Simulation summary

[r2SCAN with HSE06 band edges] RbGaCr₂O₈ (C2/m), native Ga interstitial, in equilibrium with the phases into which the crystal would decompose: formation energy in the +1 charge state with the Fermi level at the valence band maximum = 1.84 eV, formation energy in the 0 charge state with the Fermi level at the valence band maximum = 4.48 eV